Computed values

At the DFT-HSE06 level, NaLiSrBr4 [Cm, monoclinic] (remark: doubtful: it includes the strain energy of another functional's geometry) shows an energy of mixing from Li2SrBr4 and Na2SrBr4 in the C2/m structure of 12.14 meV/atom.